First-principles data

At the r²SCAN+D3(BJ) level, CuPN2 (I-42d) shows an εs of 10.2. At the r2SCAN level, rhombohedral cadmium hafnate (R-3) (in the unit cell of MgHfO₃) shows an average nearest-neighbor distance ⟨dNN⟩ of 2.002 Å and a mean distance d_avg of the 6 nearest atoms from the Cd site of 2.219 Å. At the r²SCAN+rVV10 level, cubic RbCl(100)/cubic SrSe(100) shows a W_sep of 0.578 J/m2, a minimum atom–atom distance between film and substrate of 3.11 Å and an interface dipole of -1.41 eV. According to r2SCAN, Ba2Sr3Au2 (C2/m) has a magnetisation μ0M of 0.016 T and a spin polarisation at the Fermi level of -8 %. At the CHGNet 0.3.0 (machine-learned potential) level, MAX-phase Ti₂AlN ((0001) biaxial strain, ε = -0.5%) shows a volume per atom of 13.2 Å³ per atom. At the r²SCAN+rVV10 level, CsAgWS4 (P21/m) shows a formation energy from the elements of -0.78 eV atom⁻¹. At the r2SCAN level, the MoS₂ monolayer–amorphous Al₀.₆Ga₀.₄O₁.₅ interface (remark: a learned potential made the glass; this method failed its lab check) shows a ρ (insulator) of 3.702 g/cm^3 and a gate dielectric optical permittivity ε_opt of 2.876. According to r²SCAN with spin–orbit coupling, rhombohedral CdGaAsS (R3m) (remark: The undoped crystal's own electrons and holes change the coefficient by 10 μV/K or more up to 10¹⁸ per cm³ at 900 K, and the second set's often at heavier doping and lower temperature too. Those values hang on the gap, and on giving electrons and holes the same relaxation time. r2SCAN usually makes a gap too narrow. HSE06 gives these bands a gap of 1.30 eV) has an intrinsic Seebeck coefficient at 600 K of -535 uV/K and an intrinsic Seebeck coefficient at 900 K of -366 uV/K.